Computed values

DFT (PBE) predicts that AlIn2Ga3N6 (Cm) has a unit cell volume (Z = 2) of 310.1 Å³ and a volume per atom of 12.92 Å³.
r2SCAN+U gives KLaCr2O8 (P21/c) a volume of the conventional unit cell of 719.5 Å³ and a number of atoms in the cell of 48.
DFT (PBEsol) predicts that LiBS2 (I-42d) has a cell volume V of 231.5 Å³, a number of atoms in the cell of 16 and a volume per atom of 14.47 Å³.
PET-OMat-S (machine-learned potential) predicts that PbSnSeTe (R3m) has a unit cell volume (hexagonal axes) of 379.1 Å³ and a number of formula units Z of 3.